TaZn₃ [P4/mmm, no. 123] by HSE06 -> volume of the unit cell 60.77 Å³, number of atoms in the cell 4
RbSn₂Br₅ [I4/mcm, no. 140] by HSEsol -> cell volume V (Z = 4) 1022 Å³
BaHf₂O₅ [I4/mcm, no. 140] by r2SCAN -> unit-cell volume 432.3 Å³, number of formula units Z 4
Tl2ZnBr4 [P21] by PET-OMat-S (machine-learned potential) -> unit cell volume (Z = 2) 512.6 Å³, volume per atom 36.61 Å³
TiSiO4 [Pmc21] by rigid-ion Morse (force field) -> unit cell volume (Z = 2) 228.5 Å³, volume per atom 19.04 Å³
SnSi5 [P3m1] by PET-OMAD-S (machine-learned potential) -> cell volume V 132.9 Å³, number of formula units Z 1
Au₃Ag [C2/m, no. 12] by MACE-MPA-0 (machine-learned potential) -> unit-cell volume (Z = 2) 144.2 Å³
Co₃Ga₃Ge [R-3m, no. 166] by r2SCAN -> unit cell volume (hexagonal axes) 271.9 Å³, number of formula units Z 3
TeOBr₂ [P2₁/m, no. 11] by r2SCAN+D4 -> conventional cell volume 208.1 Å³, number of atoms in the cell 8
Ta₂VC₃ [Immm, no. 71] by SevenNet-0 (machine-learned potential) -> unit cell volume 127.1 Å³, number of formula units Z 2, volume per atom 10.59 Å³
CsRbMg₂Sb₂ [P4mm, no. 99] by r2SCAN+D3(BJ) -> cell volume 207.5 Å³, number of formula units Z 1, volume per atom 34.58 Å³
ZnInGaS₄ [I-4, no. 82] by r2SCAN+rVV10 -> cell volume 307.9 Å³, number of formula units Z 2
TaNiSi2 [I4/mmm] by r2SCAN -> unit-cell volume 107.0 Å³, number of formula units Z 2
WOI₂ [P-1, no. 2] by r2SCAN+rVV10 -> unit-cell volume (Z = 12) 1555 Å³, volume per atom 32.40 Å³
Zn [C2/m, no. 12] by PBEsol -> volume of the conventional unit cell 84.99 Å³, number of atoms in the cell 6
Ca₆PbBiO₂ [Fm-3m, no. 225] by r2SCAN -> volume of the unit cell (Z = 4) 906.4 Å³
Ti2Fe3P2 [R3m] by PBEsol -> unit cell volume (hexagonal axes, 21 atoms) 246.5 Å³
Ta₆GeSi [Pm-3, no. 200] by PBEsol -> conventional cell volume 132.4 Å³, number of formula units Z 1
chalcopyrite CuAlSe₂ [I-42d, no. 122] by r2SCAN+rVV10 -> unit cell volume (Z = 4) 341.6 Å³
W₃Ga [Pm-3n, no. 223] by r2SCAN -> unit cell volume 122.9 Å³, number of atoms in the cell 8, volume per atom 15.36 Å³
AgV₂O₆ [P-1, no. 2] by r2SCAN+U -> unit cell volume (Z = 1) 104.3 Å³
PdGaSn [F-43m, no. 216] by AM05 -> unit-cell volume (12 atoms) 236.2 Å³
orthorhombic PdSe₂ by PBE0 -> unit cell volume (Z = 4) 297.7 Å³
IrO2 [P42/mnm] by LDA -> unit cell volume (6 atoms) 61.62 Å³